Calculated properties

* YAsTe in Pnma, orthorhombic: HSE06+SOC undoped Seebeck coefficient (600 K) -24 μV/K, undoped Seebeck coefficient (900 K) -42 μV/K
* ordered Sr1.25Ca0.75Si in Pm, monoclinic: HSE06+SOC undoped Seebeck coefficient (600 K) -364 μV/K, undoped Seebeck coefficient (900 K) -309 μV/K